- Pd5Al3 (Pbam, #55): r²SCAN shear modulus 53 GPa, Young's modulus 145 GPa
- Ag2Au6In (C2/m, #12): r²SCAN shear modulus 23.2 GPa, Young's modulus 65.6 GPa, Poisson ratio 0.42, density 15.6 g/cm³, hydrostatic bulk modulus 129 GPa, universal anisotropy index 0.98
- W2FePt (P4/mmm, #123): r²SCAN shear modulus 123 GPa, Young's modulus 320 GPa, Poisson ratio 0.30, density 17.6 g/cm³, hydrostatic bulk modulus 271 GPa, universal anisotropy index 2.1
- BaLaCuO2(BO3) (P4bm, #100): r²SCAN shear modulus 60.2 GPa, Young's modulus 154 GPa, Poisson ratio 0.28, density 6.12 g/cm³, hydrostatic bulk modulus 114 GPa, universal anisotropy index 0.40
- CaZrGeO5 (P-1, #2): r²SCAN shear modulus 58.8 GPa, Young's modulus 150 GPa, Poisson ratio 0.27, density 4.43 g/cm³, hydrostatic bulk modulus 104 GPa, universal anisotropy index 0.92
- Tl2HgSiTe4 (I-42m): r²SCAN shear modulus 11 GPa, Young's modulus 28 GPa
- MnIr4Ga3 (Pmmm): r²SCAN shear modulus 96.8 GPa, Young's modulus 256 GPa, Poisson ratio 0.32, density 15.5 g/cm³, hydrostatic bulk modulus 240 GPa, universal anisotropy index 0.19
- Ti2Mn3Fe (R-3m, #166): r²SCAN shear modulus 88.4 GPa, Young's modulus 220 GPa, Poisson ratio 0.25, density 6.61 g/cm³, hydrostatic bulk modulus 144 GPa, universal anisotropy index 0.12